DFT results

AlVO2(OH)2 in C2/m (temperature: 300) was studied in Boltzmann equation in r²SCAN+rVV10 (remark: without scattering by spins), where its orientation-averaged phonon thermal conductivity at 300 K from r²SCAN Boltzmann transport calculations equals 48.88 W/(m K), its smallest principal value of the lattice thermal conductivity tensor at 300 K from r²SCAN with van der Waals interactions equals 23.84 W/(m K) and its anisotropy factor κ_lat(max)/κ_lat(min) at T = 300 K from the BTE with the r2SCAN meta-GGA equals 2.61.